First-principles data

| formula | space group | functional | result |
|---|---|---|---|
| ReO2F3 | P2_1/c, monoclinic | r²SCAN+rVV10 | Re-projected mean phonon frequency 201 1/cm; O-projected mean phonon frequency 507 1/cm; F-projected mean phonon frequency 346 1/cm |
| Ti4CoBi2 | I4/mcm, tetragonal | r2SCAN | Ti-projected mean phonon frequency 192 1/cm; Co-projected mean phonon frequency 166 1/cm; Bi-projected mean phonon frequency 86 1/cm |
| Fe3ZnC | R-3m, rhombohedral | r2SCAN | Fe-projected mean phonon frequency 216 1/cm; Zn-projected mean phonon frequency 148 1/cm; C-projected mean phonon frequency 657 1/cm |
| Cu2HgSiSe2S2 | Fmm2 | r2SCAN | Cu-projected mean phonon frequency 112 1/cm; Hg-projected mean phonon frequency 57 1/cm; Si-projected mean phonon frequency 359 1/cm; Se-projected mean phonon frequency 162 1/cm; S-projected mean phonon frequency 263 1/cm |
| CaCu4P2 | P4_2/mnm, tetragonal | r2SCAN | Ca-projected mean phonon frequency 209 1/cm; Cu-projected mean phonon frequency 138 1/cm; P-projected mean phonon frequency 275 1/cm |
| CaNi4B | P6/mmm, hexagonal | r2SCAN | Ca-projected mean phonon frequency 199 1/cm; Ni-projected mean phonon frequency 188 1/cm; B-projected mean phonon frequency 525 1/cm |
| Ga3AlSe4 | P6_3mc, hexagonal | r²SCAN+rVV10 | Ga-projected mean phonon frequency 172 1/cm; Al-projected mean phonon frequency 299 1/cm; Se-projected mean phonon frequency 151 1/cm |
| LiEuP4O12 | C2/c, monoclinic | r2SCAN | Li-projected mean phonon frequency 407 1/cm; Eu-projected mean phonon frequency 123 1/cm; P-projected mean phonon frequency 639 1/cm; O-projected mean phonon frequency 528 1/cm |
| CuMnAsS4 | Imma | r2SCAN | Cu-projected mean phonon frequency 128 1/cm; Mn-projected mean phonon frequency 199 1/cm; As-projected mean phonon frequency 138 1/cm; S-projected mean phonon frequency 230 1/cm |
| spinel ZnAl2S4 | - | r2SCAN | Zn-projected mean phonon frequency 151 1/cm; Al-projected mean phonon frequency 286 1/cm; S-projected mean phonon frequency 279 1/cm |
| Nb2Co2GaSb | I-42d, tetragonal | r2SCAN | Nb-projected mean phonon frequency 195 1/cm; Co-projected mean phonon frequency 239 1/cm; Ga-projected mean phonon frequency 184 1/cm; Sb-projected mean phonon frequency 172 1/cm |
| InAl7N8 | Cm | r2SCAN | In-projected mean phonon frequency 184 1/cm; Al-projected mean phonon frequency 425 1/cm; N-projected mean phonon frequency 608 1/cm |
| Ba3ZnPtO6 | R-3c, rhombohedral | r2SCAN | Ba-projected mean phonon frequency 111 1/cm; Zn-projected mean phonon frequency 145 1/cm; Pt-projected mean phonon frequency 191 1/cm; O-projected mean phonon frequency 372 1/cm |
| CdSbP | C2 | r²SCAN+rVV10 | Cd-projected mean phonon frequency 88 1/cm; Sb-projected mean phonon frequency 118 1/cm; P-projected mean phonon frequency 276 1/cm |
| Ba3In2P4 | Pnnm, orthorhombic | r²SCAN+rVV10 | Ba-projected mean phonon frequency 87 1/cm; In-projected mean phonon frequency 116 1/cm; P-projected mean phonon frequency 226 1/cm |
| PtSnS | Pca2_1, orthorhombic | r2SCAN | Pt-projected mean phonon frequency 128 1/cm; Sn-projected mean phonon frequency 156 1/cm; S-projected mean phonon frequency 281 1/cm |
| BaAgAuS2 | Cmme | r2SCAN | Ag-projected mean phonon frequency 64 1/cm; Ba-projected mean phonon frequency 72 1/cm; Au-projected mean phonon frequency 73 1/cm; S-projected mean phonon frequency 205 1/cm |
| YGaTeO6 | P-31c | r2SCAN | Y-projected mean phonon frequency 171 1/cm; Ga-projected mean phonon frequency 240 1/cm; Te-projected mean phonon frequency 265 1/cm; O-projected mean phonon frequency 470 1/cm |
| Au2O3 | Fdd2 | r2SCAN | Au-projected mean phonon frequency 156 1/cm; O-projected mean phonon frequency 484 1/cm |
| Ni2PdF6 | P-31m | r²SCAN+U | Ni-projected mean phonon frequency 239 1/cm; Pd-projected mean phonon frequency 163 1/cm; F-projected mean phonon frequency 308 1/cm |
| Cd4TeSeS2 | I-42m, tetragonal | r²SCAN+rVV10 | Cd-projected mean phonon frequency 98 1/cm; Te-projected mean phonon frequency 114 1/cm; Se-projected mean phonon frequency 150 1/cm; S-projected mean phonon frequency 239 1/cm |
| 1T-HfSe2 | - | r²SCAN+rVV10 | Hf-projected mean phonon frequency 108 1/cm; Se-projected mean phonon frequency 157 1/cm |
| AgCuIn2S4 | I-4 | r2SCAN | Ag-projected mean phonon frequency 70 1/cm; Cu-projected mean phonon frequency 106 1/cm; In-projected mean phonon frequency 122 1/cm; S-projected mean phonon frequency 255 1/cm |
| Tl3Ga9O2S13 | P-6, hexagonal | r2SCAN | Tl-projected mean phonon frequency 29 1/cm; Ga-projected mean phonon frequency 193 1/cm; O-projected mean phonon frequency 452 1/cm; S-projected mean phonon frequency 249 1/cm |
| Ca2RuSbO6 | P2_1/c, monoclinic | r2SCAN | Ca-projected mean phonon frequency 221 1/cm; Ru-projected mean phonon frequency 235 1/cm; Sb-projected mean phonon frequency 238 1/cm; O-projected mean phonon frequency 420 1/cm |
| Sr2CaAlO4F | Fmmm, orthorhombic | r2SCAN | Sr-projected mean phonon frequency 145 1/cm; Ca-projected mean phonon frequency 214 1/cm; Al-projected mean phonon frequency 491 1/cm; O-projected mean phonon frequency 389 1/cm; F-projected mean phonon frequency 257 1/cm |
| IrP2 | P2_1/c, monoclinic | r2SCAN | Ir-projected mean phonon frequency 171 1/cm; P-projected mean phonon frequency 376 1/cm |
| L12 HfAl3 | - | r2SCAN | Hf-projected mean phonon frequency 122 1/cm; Al-projected mean phonon frequency 263 1/cm |
| Sb2(PO4)3 | R-3, rhombohedral | r2SCAN | mean phonon frequency 489 1/cm; Debye temperature from the mean phonon frequency 937 K; largest phonon band gap 304 1/cm; E_ZPE 90.9 meV atom⁻¹; constant-volume specific heat capacity at 298 K 0.523 kJ/(kg K) |
| Nd3MnAlS7 | P6_3, hexagonal | r2SCAN | Nd-projected mean phonon frequency 105 1/cm; Mn-projected mean phonon frequency 144 1/cm; Al-projected mean phonon frequency 339 1/cm; S-projected mean phonon frequency 235 1/cm |
| Li2ZnGeS4 | Pc, monoclinic | r2SCAN | Li-projected mean phonon frequency 332 1/cm; Zn-projected mean phonon frequency 145 1/cm; Ge-projected mean phonon frequency 213 1/cm; S-projected mean phonon frequency 249 1/cm |
| YMn8Fe4 | Cm, monoclinic | r2SCAN | Y-projected mean phonon frequency 137 1/cm; Mn-projected mean phonon frequency 183 1/cm; Fe-projected mean phonon frequency 204 1/cm |